Calculations on interstitial P in HfO2 in Pca21 with r²SCAN with HSE06 band edges yield an E(−1/−3) - E_VBM of 4.21 eV and an E_CBM - E(−1/−3) of 1.88 eV.

Calculations on the oxygen vacancy in tetragonal Ba4Hf3O10 in No. 139 (Wyckoff 4e, x = 0, y = 0, z = 0.07) with r²SCAN with HSE06 band edges (remark: further charges may be stable) yield an E(+2/+1) - E_VBM of 3.33 eV, an E_CBM - E(+2/+1) of 1.85 eV, an E(+1/0) - E_VBM of 4.31 eV and an E_CBM - E(+1/0) of 0.88 eV.

With hybrid DFT (HSE06), we obtain for Br on S's site in Ag7PS6 in P213 (site 4a at 0.97 0.97 0.97) (remark: further charges may be stable) an E(+1/−1) - E_VBM of 1.93 eV and an E_CBM - E(+1/−1) of 0.04 eV.

With DD-RSH-CAM, we obtain for magnesium on the scandium site in triclinic discandium trisulfide (Sc2S3) in No. 2 (site multiplicity 2, Wyckoff letter i, coordinates 0.33, 0.75, 0.75) (remark: further charges may be stable) an E(+2/−1) - E_VBM of 0.10 eV and an E_CBM - E(+2/−1) of 2.54 eV.

Calculations on silicon on the arsenic site in monoclinic AsCd2Na3O6 in No. 12 with hybrid DFT (HSE06) yield an E(0/−1) - E_VBM of 0.99 eV and an E_CBM - E(0/−1) of 1.98 eV.

Calculations on Cr on Ti's site in K2TiO3 in Cmcm with hybrid DFT (HSE06) (remark: further charges may be stable) yield an E(+2/+1) - E_VBM of 0.01 eV, an E_CBM - E(+2/+1) of 5.18 eV, an E(+1/0) - E_VBM of 2.22 eV, an E_CBM - E(+1/0) of 2.97 eV, an E(0/−1) - E_VBM of 3.76 eV and an E_CBM - E(0/−1) of 1.43 eV.

With hybrid DFT (HSE06), we obtain for interstitial S in Ga2S3 in Imm2 (remark: further charges may be stable) an E(0/−2) - E_VBM of 2.21 eV and an E_CBM - E(0/−2) of 0.38 eV.

Calculations on nitrogen on the oxygen site in tetragonal ordered Hf0.75Ti0.25O2 in No. 121 (site multiplicity 8, Wyckoff letter i, coordinates 0.22, 0.22, 0.41) with r²SCAN with HSE06 band edges (remark: further charges may be stable) yield an E(+3/+1) - E_VBM of 1.73 eV, an E_CBM - E(+3/+1) of 3.42 eV, an E(+1/−1) - E_VBM of 2.09 eV and an E_CBM - E(+1/−1) of 3.07 eV.

With hybrid DFT (HSE06), we obtain for selenium on the chlorine site in tetragonal bismuth(III) oxychloride in No. 129 (remark: further charges may be stable) an E(+3/+1) - E_VBM of 0.79 eV, an E_CBM - E(+3/+1) of 2.79 eV, an E(+1/−1) - E_VBM of 1.43 eV and an E_CBM - E(+1/−1) of 2.15 eV.

Calculations on C on O's site in amorphous LaAlO3 (mean over sites) with DFT (r2SCAN) (remark: the same calculation in HSE06 failed its lab check; a learned potential made the glass) yield an E(+1/−2) - E_VBM of 2.81 eV.

Calculations on the antimony vacancy in tetragonal ordered In0.75Al0.25Sb in No. 121 with r²SCAN+rVV10 with HSE06 band edges (remark: further charges may be stable) yield an E(+1/−1) - E_VBM of 0.45 eV, an E_CBM - E(+1/−1) of 0.38 eV, an E(−1/−3) - E_VBM of 0.74 eV and an E_CBM - E(−1/−3) of 0.09 eV.

Calculations on Li on Cd's site in Cu2CdSiSe2S2 in C2 with r²SCAN with HSE06 band edges yield an E(0/−1) - E_VBM of 0.10 eV and an E_CBM - E(0/−1) of 1.77 eV.

Calculations on silicon on the nitrogen site in monoclinic barium diazide (Ba(N3)2) in No. 11 (Wyckoff 2e, x = 0.35, y = 0.25, z = 0.89) with r²SCAN with HSE06 band edges yield an E(+3/+2) - E_VBM of 1.19 eV, an E_CBM - E(+3/+2) of 3.90 eV, an E(0/−1) - E_VBM of 2.40 eV and an E_CBM - E(0/−1) of 2.69 eV.

With hybrid DFT (HSE06), we obtain for the zinc vacancy in rhombohedral AlGaSe6Zn3 in No. 146 an E(+2/0) - E_VBM of 0.10 eV, an E_CBM - E(+2/0) of 2.48 eV, an E(0/−1) - E_VBM of 0.96 eV, an E_CBM - E(0/−1) of 1.62 eV, an E(−1/−2) - E_VBM of 1.51 eV and an E_CBM - E(−1/−2) of 1.07 eV.

With hybrid DFT (HSE06), we obtain for fluorine on the selenium site in rock salt barium monoselenide in No. 225 an E(+1/0) - E_VBM of 2.77 eV and an E_CBM - E(+1/0) of 0.04 eV.

With DFT (r2SCAN), we obtain for a lanthanum–fluorine defect pair (La_Hf–F_O) in ordered Hf0.5Zr0.5O2 in No. 7 (ordered mixed crystal) (remark: the host may rearrange around F_O–La_Hf(+2)) an E(+2/+1) - E_VBM of -0.09 eV.

With DD-RSH-CAM, we obtain for Ta on Mo's site in RbMoO3(IO3) in Pna21 an E(+1/0) - E_VBM of 1.84 eV, an E_CBM - E(+1/0) of 3.28 eV, an E(0/−1) - E_VBM of 2.49 eV and an E_CBM - E(0/−1) of 2.64 eV.

Calculations on fluorine on the oxygen site in B1 magnesium monoxide with PBE0 (remark: at or just beyond a band edge in HSE06) yield an E(+1/−1) - E_VBM of 7.25 eV and an E_CBM - E(+1/−1) of 0.03 eV.

Calculations on barium on the potassium site in scheelite-type potassium tetraoxotechnetate(VII) in No. 88 with r²SCAN with HSE06 band edges (remark: further charges may be stable; Its formation energy is below zero at every Fermi level, so either the crystal takes up this defect in bulk, or a competing phase that would limit it isn't listed) yield an E(+1/0) - E_VBM of 3.33 eV and an E_CBM - E(+1/0) of 1.44 eV.

With hybrid DFT (HSE06), we obtain for Sm on Sr's site in SrSc2(SeO3)4 in P-1 (remark: 4f levels left out) an E(+1/−1) - E_VBM of 3.39 eV, an E_CBM - E(+1/−1) of 2.24 eV, an E(−1/−3) - E_VBM of 4.03 eV and an E_CBM - E(−1/−3) of 1.59 eV.

Calculations on interstitial lithium in CdI2-type hafnium(IV) sulfide with r²SCAN+rVV10 with HSE06 band edges yield an E(+1/0) - E_VBM of 1.83 eV and an E_CBM - E(+1/0) of 0.02 eV.

With hybrid DFT (HSE06), we obtain for an arsenic interstitial in cubic ordered Ga0.25Al0.75As in No. 215 an E(+1/−1) - E_VBM of 1.15 eV and an E_CBM - E(+1/−1) of 0.75 eV.

Calculations on fluorine on the oxygen site in anti-Ruddlesden-Popper Ca4OSb2 in No. 139 with r²SCAN+rVV10 with HSE06 band edges (remark: further charges may be stable) yield an E(+1/0) - E_VBM of 1.53 eV and an E_CBM - E(+1/0) of 0.01 eV.

With hybrid DFT (HSE06), we obtain for interstitial hydrogen in orthorhombic InLaS3 in No. 62 an E(+1/−1) - E_VBM of 1.68 eV and an E_CBM - E(+1/−1) of 0.11 eV.

With hybrid DFT (HSE06), we obtain for a magnesium–aluminum defect pair (Mg_In–Al_In) in cubic diindium trioxide an E(0/−1) - E_VBM of 0.95 eV and an E_CBM - E(0/−1) of 1.65 eV.

With r²SCAN+rVV10 with HSE06 band edges, we obtain for lanthanum on the barium site in monoclinic AgBaScSe3 in No. 11 an E(+1/0) - E_VBM of 1.39 eV and an E_CBM - E(+1/0) of 0.03 eV.

Calculations on Al vacancy in In3AlP4 in P-43m with r²SCAN with HSE06 band edges (remark: further charges may be stable) yield an E(+3/+1) - E_VBM of 0.38 eV, an E_CBM - E(+3/+1) of 1.62 eV, an E(+1/−3) - E_VBM of 1.23 eV and an E_CBM - E(+1/−3) of 0.78 eV.

With DD-RSH-CAM, we obtain for a zinc antisite on the phosphorus site in trigonal Mg2P2Zn in No. 156 (Wyckoff position 1a (0, 0, 0.61)) (remark: further charges may be stable) an E(−1/−2) - E_VBM of 1.43 eV, an E_CBM - E(−1/−2) of 0.33 eV, an E(−2/−3) - E_VBM of 1.63 eV and an E_CBM - E(−2/−3) of 0.13 eV.

Calculations on chlorine on the sulfur site in rock salt strontium monosulfide with r²SCAN+rVV10 with HSE06 band edges yield an E(+1/0) - E_VBM of 3.39 eV and an E_CBM - E(+1/0) of 0.05 eV.

With DD-RSH-CAM, we obtain for bromine on the selenium site in orthorhombic AsGeSe in No. 52 (remark: further charges may be stable) an E(+1/−1) - E_VBM of 1.74 eV and an E_CBM - E(+1/−1) of 0.82 eV.

Calculations on phosphorus on the selenium site in orthorhombic Ge4Se9 in No. 29 (Wyckoff position 4a (0.18, 0.54, 0.81)) with hybrid DFT (HSE06) (remark: further charges may be stable) yield an E(+1/−1) - E_VBM of 0.98 eV and an E_CBM - E(+1/−1) of 1.38 eV.

Calculations on a strontium interstitial in monoclinic B2S6Sr3 in No. 15 with hybrid DFT (HSE06) (remark: further charges may be stable) yield an E(+2/+1) - E_VBM of 2.14 eV, an E_CBM - E(+2/+1) of 1.16 eV, an E(+1/0) - E_VBM of 2.68 eV and an E_CBM - E(+1/0) of 0.62 eV.